Calculated properties

formula, space group, case, observed, functional, remark, E_f [eV per atom]
La2ScAl2, P4/mbm, -, -, DFT (r2SCAN), -, -0.30
Sn3Au2Sr, "C2/m, monoclinic", -, -, DFT (r2SCAN), -, -0.42
Ga2Ag4Mg, "I4/mmm, tetragonal", -, -, DFT (r2SCAN), -, 0.02
UNaI4Br2, "C2, monoclinic", -, -, r²SCAN+U, -, -1.18
Ba2PdSe, R-3m, -, -, vdW-DF2, -, -1.63
C12H17MnN3, "P-1, triclinic", -, -, r²SCAN+rVV10, -, -0.07
RbKTl2In4Te4, C2/m, -, -, optB88-vdW, doubtful: it includes the strain energy of another functional's geometry, -0.42
PuSr2Cl8, "C2/m, monoclinic", -, -, r²SCAN+rVV10, -, -2.53
GaCuRh2, "P4/mmm, tetragonal", -, -, DFT (r2SCAN), -, -0.39
AuIrTi6, "Pm-3, cubic", -, -, DFT (r2SCAN), -, -0.50
Ba4IrIn, C2/c, -, -, DFT (r2SCAN), -, -0.31
Ni6La12O25, "C222, orthorhombic", -, -, r²SCAN+U, -, -2.98
Ta2ZnSe6, "P4_2/mnm, tetragonal", -, -, OFR2, doubtful: it includes the strain energy of another functional's geometry, -0.57
Ca2Hg3Cu2, C2/m, -, -, PET-OMat-S (machine-learned potential), -, -0.25
Cu3O6Se, "Cmcm, orthorhombic", -, -, r²SCAN+U, -, -0.74
KLiTe, P63/mmc, -, -, DFT-LDA, -, -1.07
InAg5Au4, "C2/m, monoclinic", -, -, r²SCAN+D3(BJ)-ATM, -, -0.10
Al7Pd2Y2La, "R-3m, rhombohedral", -, -, DFT (r2SCAN), -, -0.75
ordered Sn0.125Ge0.875, "I-42m, tetragonal", -, -, vdW-DF3-opt2, -, 0.18
FeSrSi4O10, "P4/ncc, tetragonal", -, -, r²SCAN+U, -, -2.99
AlTa, "P-6m2, hexagonal", -, AlTa (phase not stated): formation enthalpy -19.2 kcal/mol (298 K), DFT (r2SCAN), -, -0.22
YSr2O3, "P-3m1, trigonal", "P-3m1 ordering, 17% unlike pairs", -, hybrid DFT (HSE06), doubtful: it includes the strain energy of another functional's geometry, -2.76
Y2FePt4Si3, P-4m2, -, -, DFT (r2SCAN), -, -1.07
ordered Ta0.5Nb2.5Sb, "P-4m2, tetragonal", -, -, DFT (r2SCAN), -, -0.33